{"compound": "Ba2SrAu3", "space_group": "P-3m1, No. 164", "method": "r²SCAN", "E_above_hull [meV per atom]": 45, "cohesion energy [eV atom⁻¹]": 3.44, "Fermi-level density of states [per eV per atom]": 0.72, "Sommerfeld parameter γ from the bare DOS at E_F [mJ/(mol K²)]": 10.20, "calculated density [g/cm³]": 8.67, "ΔE_f with SOC [eV atom⁻¹]": -0.743}
{"compound": "Y3Mg3Ir2Pd", "space_group": "P-62m, No. 189", "method": "r²SCAN", "E_above_hull [meV per atom]": 0.0, "cohesion energy [eV atom⁻¹]": 4.69, "Fermi-level density of states [per eV per atom]": 0.62, "Sommerfeld parameter γ from the bare DOS at E_F [mJ/(mol K²)]": 13.14, "calculated density [g/cm³]": 7.38, "ΔE_f with SOC [eV atom⁻¹]": -0.699}
{"compound": "Ti4VSi3", "space_group": "I4/mcm", "method": "r²SCAN", "E_above_hull [meV per atom]": 20, "cohesion energy [eV atom⁻¹]": 5.46, "Fermi-level density of states [per eV per atom]": 0.66, "Sommerfeld parameter γ from the bare DOS at E_F [mJ/(mol K²)]": 12.48, "calculated density [g/cm³]": 4.63}
{"compound": "KPdPu2Se4", "space_group": "Cmcm, No. 63", "method": "r2SCAN+rVV10", "E_above_hull [meV per atom]": 39, "cohesion energy [eV atom⁻¹]": 4.48, "Fermi-level density of states [per eV per atom]": 0.52, "Sommerfeld parameter γ from the bare DOS at E_F [mJ/(mol K²)]": 9.84, "calculated density [g/cm³]": 7.47, "ΔE_f with SOC [eV atom⁻¹]": -1.520}
{"compound": "Mg4Pd2CuAu", "space_group": "R-3m, No. 166", "method": "r²SCAN", "E_above_hull [meV per atom]": 36, "cohesion energy [eV atom⁻¹]": 3.32, "Fermi-level density of states [per eV per atom]": 0.34, "Sommerfeld parameter γ from the bare DOS at E_F [mJ/(mol K²)]": 6.32, "calculated density [g/cm³]": 7.38, "ΔE_f with SOC [eV atom⁻¹]": -0.527}
{"compound": "Y2VIr4Si3", "space_group": "P-4m2", "method": "r²SCAN", "E_above_hull [meV per atom]": 0.0, "cohesion energy [eV atom⁻¹]": 6.62, "Fermi-level density of states [per eV per atom]": 0.53, "Sommerfeld parameter γ from the bare DOS at E_F [mJ/(mol K²)]": 12.6, "calculated density [g/cm³]": 10.72, "ΔE_f with SOC [eV atom⁻¹]": -1.068}
{"compound": "CoNi2P", "space_group": "Pnma, No. 62", "method": "r²SCAN", "E_above_hull [meV per atom]": 88, "cohesion energy [eV atom⁻¹]": 4.68, "Fermi-level density of states [per eV per atom]": 0.38, "Sommerfeld parameter γ from the bare DOS at E_F [mJ/(mol K²)]": 3.56, "calculated density [g/cm³]": 7.84}
{"compound": "Ca6SnGe2", "space_group": "Immm, No. 71", "method": "r²SCAN", "E_above_hull [meV per atom]": 93, "cohesion energy [eV atom⁻¹]": 3.26, "Fermi-level density of states [per eV per atom]": 0.20, "Sommerfeld parameter γ from the bare DOS at E_F [mJ/(mol K²)]": 4.14, "calculated density [g/cm³]": 3.13, "ΔE_f with SOC [eV atom⁻¹]": -0.645}